1. ordered Ba0.75Sr0.25F2 (Pm-3m, no. 221): DFT (PBEsol) enthalpy of formation -3.93 eV/atom
2. I (C2/m), no spin: r2SCAN+D3 enthalpy of formation 0.00 eV/atom
3. Mg3SbAs (C2/m, no. 12): r2SCAN+rVV10 enthalpy of formation -0.63 eV/atom
4. ZrSe2S (P2_1/m, no. 11): HSE06+D3 enthalpy of formation -1.30 eV/atom
5. Ca(N3)2 (calcium azide) (C2/c, no. 15): DFT (r2SCAN) enthalpy of formation -0.15 eV/atom [observed: Ca(N3)2 (Fddd): formation enthalpy 3.5 kcal/mol (298 K)]
6. potassium silver calcium telluride (KAg2CaTe4) (I4mm, no. 107): DFT (r2SCAN) enthalpy of formation -0.78 eV/atom
7. RuRhAgCu (F-43m): DFT-LDA (remark: doubtful) enthalpy of formation 0.58 eV/atom
8. Ru-Ir-Al-Cu compound RuIrAlCu (P3m1, no. 156): DFT (PBEsol) enthalpy of formation -0.07 eV/atom
9. Fe2WO6 (P42/mmc): DFT (PBE) enthalpy of formation -1.51 eV/atom
10. KCdBi (P4/nmm): DFT (PBEsol) enthalpy of formation -0.32 eV/atom
11. CsCl-type PdCa (Pm-3m): PET-OMAD-S (machine-learned potential) enthalpy of formation -0.62 eV/atom
12. cesium silver fluoride (CsAgF6) (R-3, no. 148): DFT (r2SCAN) enthalpy of formation -1.53 eV/atom
13. PtS2Cl6 (P-1, no. 2): r2SCAN+D4 enthalpy of formation -0.44 eV/atom
14. lutetium uranium oxide (LuUO4) (R-3m, no. 166): r2SCAN+U enthalpy of formation -3.74 eV/atom
15. LiAuGeO4 (Imma, no. 74): DFT (r2SCAN) enthalpy of formation -1.25 eV/atom
16. Rb3B2Cl9 (P-1, no. 2): r2SCAN+rVV10 enthalpy of formation -1.61 eV/atom